DFT results

Na2BaAs2 [I4/mmm], temperature: 600; PET-OMat, anharmonic (SCPH), on a structure that the potential relaxed and DFT didn't; S_vib (600 K, SCPH, MLIP) 297.0 J/(mol K); onset temperature of phonon stability (SCPH, ML potential) 0.0 K
Cs2PdAs2 [Cmcm], temperature: 600; PET-OMat, anharmonic (SCPH), on a structure that the potential relaxed and DFT didn't; S_vib (600 K, SCPH, MLIP) 343.0 J/(mol K); onset temperature of phonon stability (SCPH, ML potential) 0.0 K
Cs2KBi [P63/mmc], temperature: 600; PET-OMat, anharmonic (SCPH), on a structure that the potential relaxed and DFT didn't; S_vib (600 K, SCPH, MLIP) 320.0 J/(mol K); onset temperature of phonon stability (SCPH, ML potential) 0.0 K; σ^A (600 K, SCPH, MLIP, no zero-point motion) 0.50